With r²SCAN, we obtain for Co1 S4 V2 (space group C2/m) a volume of the conventional unit cell (Z = 2) of 200.9 Å³ and a volume per atom of 14.35 Å³.

Calculations on Ag3InHfO5 (space group P-31m) with r²SCAN yield a volume of the conventional unit cell (60 atoms) of 897.6 Å³.

Calculations on Hf1 Ni1 P1 (space group Pnma) with r²SCAN yield a volume of the conventional unit cell (Z = 4) of 164.3 Å³.

With GGA-PBE, we obtain for Co1 Ni1 Si2 Ti2 (space group Pmn2$_1$) a volume of the conventional unit cell of 157.4 Å³, a number of formula units Z of 2 and a volume per atom of 13.12 Å³.

Calculations on zircon-type ScAsO$_4$ (space group I4$_1$/amd) with r²SCAN yield a volume of the conventional unit cell of 276.7 Å³ and a number of formula units Z of 4.

With r²SCAN, we obtain for Ag2PAsO6 (space group P-1) a volume of the conventional unit cell of 240.9 Å³, a number of atoms in the cell of 20 and a volume per atom of 12.05 Å³.

With AM05, we obtain for Cd1 Hg1 S2 (space group P$\bar{4}$m2) a volume of the conventional unit cell (4 atoms) of 102.3 Å³.

With GGA-PBEsol, we obtain for Si9 Sn1 (space group R3m) a volume of the conventional unit cell (hexagonal axes) of 638.2 Å³ and a number of atoms in the cell of 30.

Calculations on Al1 Ni1 Pt2 (space group P4/mmm) with r²SCAN yield a volume of the conventional unit cell of 54.16 Å³ and a number of formula units Z of 1.

With r²SCAN, we obtain for S3 Sb1 Sc1 (space group R3c) a volume of the conventional unit cell (hexagonal axes, 30 atoms) of 735.4 Å³ and a volume per atom of 24.51 Å³.

Calculations on Cd3 S1 Se1 Te1 (space group I4mm) with GGA-PBEsol yield a volume of the conventional unit cell (12 atoms) of 280.7 Å³ and a volume per atom of 23.39 Å³.

Calculations on Al1 As5 Ga1 In3 (space group R3m) with GFN1-xTB (tight binding) yield a volume of the conventional unit cell (hexagonal axes) of 760.9 Å³ and a number of formula units Z of 3.